Computed values

| crystal | space group | system | functional | remark | result |
|---|---|---|---|---|---|
| InTiF4 | Pna21 | - | r2SCAN+U | - | mass density 4.26 g/cc; E_compound − E_competing phases 1 meV per atom |
| Ni2Al2Se5 | P-3m1, #164 | - | r2SCAN+rVV10 shifted to the HSE06 gap | - | refractive index at 589 nm (E ⊥ c) 3.54; RI at 589 nm (along c) 3.25 |
| Rb2Te3 | Pnma, #62 | arsenic-on-tellurium substitution (As_{Te}), 4c site (0.38, 0.25, 0.17) | r2SCAN+rVV10 with HSE06 band edges | - | zero-phonon energy for hole capture at a centre of charge -1 0.99 eV; lattice reorganization energy λ (h⁺ capture, initial q = -1) 0.26 eV; average phonon energy for hole capture in charge state -1 13 meV; lower bound on the HR factor for hole capture at charge -1 19.4; ΔEb (classical, nonradiative hole capture, q = -1) 0.53 eV; PL band maximum ħω_max for radiative capture of a VBM hole in charge state -1 0.74 eV |
| silver aluminate | P6_3/mmc, #194 | aluminum vacancy (V_{Al}), assuming phase equilibrium with the bulk decomposition products | r2SCAN with HSE06 band edges | further charges may be stable | defect formation energy with EF halfway between the VBM and CBM 4.64 eV |
| largely disordered NiZr–a-Al2O3 interface, with 4.5 O/nm² at the interface | - | - | r²SCAN | a learned potential made the glass; this method failed its lab check | effective metal work function 3.936 eV |
| TiSn9O20 | C2/m, #12 | interstitial hydrogen atom (H_{i}) | DD-RSH-CAM | further charges may be stable | (0/+1) donor level above the valence band 3.67 eV |
| CoRh | P-3m1, #164 | - | LDA | - | calculated bandgap energy 0.00 eV |
| Ti2PdIn | P4/mmm, #123 | - | r²SCAN | - | 5p-projected electron count per In site in the occupied bands 2.5; occupied In 5p band center relative to the Fermi level -3.29 eV |
| amorphous Al–La–O (26 at.% Al, 14 at.% La and 60 at.% O) | - | - | r2SCAN+rVV10 | a learned potential made the glass | specific heat capacity in the harmonic approximation at 500 K 0.600 J/g·K; specific heat capacity in the harmonic approximation at 600 K 0.625 J/g·K |
| Ru2GaP | P4/mmm, #123 | - | GGA-PBEsol | - | lowest optical-branch frequency at the BZ center (negative for an imaginary mode) 114.1 cm⁻¹; phonon-limited in-plane resistivity ρab at 300 K 5.559 micro-ohm cm; phonon-limited resistivity along the c axis at 300 K 8.559 micro-ohm cm; λ 0.238; electronic mean free path at T = 300 K 21.29 nm |
| MgGdCu2 | Fm-3m, #225 | - | r²SCAN | - | incompressibility 72 GPa |
| orthorhombic SrV2O6 (100) covered by face-centered cubic Pt (111) | - | - | r2SCAN+rVV10 | this method failed a lab check: work of separation | W_sep 0.366 J m-2 |